1. RbLiMnI4 (rubidium lithium manganese iodide) (No. 82): r2SCAN+U conventional cell volume (14 atoms) 599.5 Å³
2. Tl3NbO4 (thallium niobium oxide) (No. 121): BEEF-vdW conventional cell volume (16 atoms) 390.8 Å³